DFT results

V2CrSi3B3 in Cmcm; GGA-PBE; cell volume: 357.8 Å³; number of atoms in the cell: 36
CdMg4S2Se3 in I-4m2; HSE; cell volume (20 atoms): 505.1 Å³; volume per atom: 25.25 Å³
strontium hafnium sulfide in I4/mcm, #140; MS0; cell volume (20 atoms): 470.0 Å³
AgTlTe₂ in P4/nmm, #129; r²SCAN+rVV10; cell volume: 235.0 Å³; number of atoms in the cell: 8; volume per atom: 29.37 Å³